DFT results

At the r²SCAN level, monoclinic Ga<sub>2</sub>Al<sub>4</sub>P<sub>5</sub>As (Cm, No. 8) shows a conventional cell volume (Z = 2) of 499.0 Å³.
According to GGA-PBE, Zr2NiZnAl2 (C2/m) has a unit-cell volume of 204.3 Å³, a number of formula units Z of 2 and a volume per atom of 17.02 Å³.